First-principles data

Y2AuTe (Cmcm) | DFT-r2SCAN | cell volume (Z = 4) 428.0 Å³
NbRuB (P-62m) | MACE-MPA-0 (machine-learned potential) | unit cell volume 111.0 Å³ | number of atoms in the cell 9